- Cr5Ge3 in No. 140: revPBE spin moment of Cr 1.85 μB